Simulation summary

According to GGA-PBEsol, the Ho₄GaS₃(100) surface (space group Pm3̄m, #221) has a surface formation energy of 0.83 J/m2.
At the r²SCAN level, Y₁₂Zn₆Sn (space group Im3̄, #204) shows a C11 of 68.5 GPa, a C12 of 46.9 GPa and a C44 of 25.0 GPa.
According to HSE, the (100) surface of BiMnO3 (space group Pnma) (8.4 Å film) has a surface electron affinity of 4.37 eV.
According to r2SCAN+rVV10 with HSE06 band edges, Pm-3m LaSn3(100) on Cmcm MgTi2O5(001) (remark: this method failed a lab check: a barrier's change between two metals on one substrate) has a Schottky barrier Φn of 0.52 eV and a Schottky barrier Φp of 3.93 eV.
At the r²SCAN level, the TiGa₂(001) surface (space group I4₁/amd, #141) shows a work function φ of 4.11 eV.
At the r²SCAN level, Y₂RuSi₂ (space group P4/mbm, #127) shows an average DOS within approximately ±0.2 eV of the Fermi level of 0.492 states/eV per atom.
At the PBEsol+DMFT at 600 K with a fixed double counting, paramagnetic level, Nb₂Cr₂C₃ (space group P4/mmm, #123) (double counting: fixed, bands: pbesol, kelvin: 600) shows a paramagnetic DMFT band gap of 0.0 eV, a mass enhancement m*/m from DFT+DMFT of 1.68, a Sommerfeld coefficient γ per formula unit from DMFT of 19.2 mJ/(mol K²), a largest long-lived local moment along one axis in paramagnetic DMFT of 0.78 μB and a largest equal-time local moment ⟨m_z²⟩^(1/2) from dynamical mean-field theory (DMFT) of 2.188 μB.
According to GGA-PBEsol, Zr₂Se (space group P3̄m1, #164) (on the lattice of Zr2S) has a lowest optical-branch frequency at the BZ center (negative for an imaginary mode) of 150.9 cm⁻¹.
According to HSE, LiCd₂InTe₂Se₂ (space group Fmm2, #42) has an atomic volume of 30.8 A^3/atom.
At the r²SCAN level, ZrAuAl (space group P6₃mc, #186) shows an ε1 at 633 nm of 8.9 and an imaginary dielectric function ε2(633 nm) of 24.
According to r2SCAN with HSE06 band edges, the N vacancy in Sr₂TaN₃ (space group C2/c, #15) (site 8f at 0.17 0.34 0.37, in the growth that favours it most) (remark: further charges may be stable) has a formation energy at the VBM for charge state +3 of -2.42 eV, a formation energy at the VBM for charge state +2 of -2.53 eV, a formation energy at the VBM for charge state +1 of -1.48 eV, a formation energy at the VBM for charge state 0 of 1.12 eV and a formation energy at the VBM for charge state -1 of 4.29 eV.
At the r2SCAN+rVV10 level, In2TaNb2S6 (space group R32) shows a main component Vzz of the EFG tensor at In of -3.61 ×10²¹ V/m², an electric field gradient asymmetry η at the indium nucleus of 0.00, a magnitude of the In quadrupole coupling constant of 67.4 MHz, a position of the highest-frequency peak in the indium NQR spectrum of 11.2 MHz, a main component Vzz of the EFG tensor at Ta of -10.9 ×10²¹ V/m² and an electric field gradient asymmetry η at the tantalum nucleus of 0.00.
At the r²SCAN level, KInGe₂O₆ (space group C2/c, #15) shows an avg. Bader vol. (K) of 16.9 Å3, an avg. Bader vol. (In) of 11.6 Å3, an avg. Bader vol. (Ge) of 7.8 Å3 and an avg. Bader vol. (O) of 15.0 Å3.
At the r²SCAN level, Ba₄CaNb₃O₁₂ (space group Im3̄m, #229) shows a mean atoms-in-molecules (AIM) charge on Ba of 1.59 e, a mean atoms-in-molecules (AIM) charge on Ca of 1.54 e, a mean atoms-in-molecules (AIM) charge on Nb of 2.71 e and a mean atoms-in-molecules (AIM) charge on O of -1.34 e.
At the r2SCAN+rVV10 level, C₅H₄O₂S₃ (space group P2₁/c, #14) shows an avg. Bader vol. (C) of 8.4 Å3, an avg. Bader vol. (H) of 6.2 Å3, an avg. Bader vol. (O) of 13.5 Å3 and an avg. Bader vol. (S) of 25.7 Å3.
At the r2SCAN + SOC level, Y₄CoAu₃ (space group P4/mmm, #123) shows an orbital contribution to the Co magnetic moment with spins oriented along the c axis of 0.066 μB and a m_orb(Co) for M ∥ a of 0.073 μB.
At the r2SCAN with HSE06's shift level, amorphous Ge42As7Te29Se22 (remark: a learned potential made the glass; this method failed a lab check: Tauc gap, between like materials) shows a calculated Eg (Tauc) of 0.583 eV.
At the HSE level, Na2ThPuN4 (space group P2/m) shows a calculated minimum direct band gap of 1.59 eV.
According to r²SCAN, ZnGa₂Al₄ (space group R3̄m, #166) has a ħω_p of 10.14 eV, a root-mean-square Fermi velocity of 13.6 ×10⁵ m/s, a ρλ of 6.98 ×10⁻¹⁶ Ω m², a lowest plasma frequency ωp of 10.03 eV, a maximum plasma energy ħω_p of 10.34 eV and a resistivity × MFP along the best axis of 6.75 ×10⁻¹⁶ Ω m².
At the HSE06+D3(BJ) level, a Te-on-Se substitution (site 6 of 6) in Ga₃AlSe₃S (space group P3m1, #156) (1 in 18) shows a calculated largest gap near EF of 1.778 eV and a calculated HOMO-LUMO energy gap ΔEHL of 1.778 eV.
According to WC, V₂MoNi (space group P4/mmm, #123) has a calculated band gap of 0.00 eV.
At the r²SCAN level, Na₂Sb₄O₇ (space group C2/c, #15) shows an electron Fröhlich parameter αe of 4.01, a polaron binding energy for electrons of 177 meV, a polaronic electron mass of 2.7 m_e, a hole Fröhlich coupling constant of 4.86, a hole-polaron binding energy Eb of 217 meV and a hole polaron effective mass of 5.8 m_e.
At the r²SCAN level, Ta₃Fe₂Ru (space group P4/mmm, #123) shows a C11 of 371 GPa, a C12 of 165 GPa, a C13 of 163 GPa, a C33 of 364 GPa, a C44 of 79.4 GPa and a C66 of 77.7 GPa.
At the r²SCAN level, LaYPdAg (space group F4̄3m, #216) shows a ħω_p of 4.69 eV, a root-mean-square Fermi velocity of 5.12 ×10⁵ m/s and a ρλ of 12.1 ×10⁻¹⁶ Ω m².